compound, space group, functional, result
C6H5NS4, "P2_1/c, No. 14", r²SCAN+rVV10, cell volume 848.0 Å³; number of atoms in the cell 64
KNa4CuO2Se, "P4/mmm, No. 123", MACE-MPA-0+D3(BJ) (machine-learned potential), cell volume (9 atoms) 186.9 Å³
MoNiCu2, "P4mm, No. 99", PET-OMat-S (machine-learned potential), cell volume (Z = 1) 50.12 Å³
kesterite Cu2ZnGeS4, "I-4, No. 82", r²SCANh, cell volume (Z = 2) 296.6 Å³
potarite (PdHg), -, SevenNet-0 (machine-learned potential), cell volume 36.51 Å³; number of formula units Z 1
RuCo2NiSi4, "R-3m, No. 166", MACE-MPA-0 (machine-learned potential), cell volume (hexagonal axes) 270.3 Å³; number of formula units Z 3
NiIn4, Cmmm, DFT-r2SCAN, cell volume (10 atoms) 221.7 Å³; volume per atom 22.17 Å³
rocksalt YSb, -, LAK, cell volume 248.8 Å³; number of formula units Z 4
rocksalt SrSe, -, DFT-PBE, cell volume (Z = 4) 249.4 Å³
CsNa2CuS2, I4/mmm, BEEF-vdW, cell volume 347.9 Å³; number of formula units Z 2; volume per atom 28.99 Å³
Hf12Pb5B6Bi4, "P-62m, No. 189", DFT-r2SCAN, cell volume 582.9 Å³; number of atoms in the cell 27
LiNbIrTl, "F-43m, No. 216", WC, cell volume 257.6 Å³; number of atoms in the cell 16
AgBi2, "P2_1/m, No. 11", DFT-PBEsol, cell volume (Z = 2) 166.4 Å³; volume per atom 27.73 Å³
TaWRu2Co2, "Imm2, No. 44", PET-OMat-S (machine-learned potential), cell volume (Z = 2) 165.8 Å³
PbAg2SiSTe3, Cm, BEEF-vdW, cell volume (16 atoms) 498.6 Å³; volume per atom 31.16 Å³
Eu3SnI8, R-3m, r²SCAN+rVV10, "cell volume (hexagonal axes, 36 atoms) 1540 Å³"
GeS3, "Pna2_1, No. 33", DFT-r2SCAN, cell volume 412.6 Å³; number of atoms in the cell 16
Na4AuBr2Cl, "P2/m, No. 10", PET-OMAD-S (machine-learned potential), cell volume (Z = 1) 202.0 Å³; volume per atom 25.24 Å³
V3Ga2Al7, "Fmmm, No. 69", DFT-r2SCAN, cell volume 689.3 Å³; number of formula units Z 4
BaCaF2Cl2, "P4mm, No. 99", SevenNet-0 (machine-learned potential), cell volume (6 atoms) 125.1 Å³; volume per atom 20.85 Å³
SbPS, "P4/nmm, No. 129", HSE06+D3(BJ), cell volume 111.6 Å³; number of atoms in the cell 6
strontianite (SrCO3), Pnma, DFT-r2SCAN, cell volume (Z = 4) 258.2 Å³; volume per atom 12.91 Å³
ScAgOSe, "P4/nmm, No. 129", DFT-PBEsol, cell volume (Z = 2) 129.1 Å³
LiInSeS, "C2/m, No. 12", r²SCAN+rVV10, cell volume (48 atoms) 1145 Å³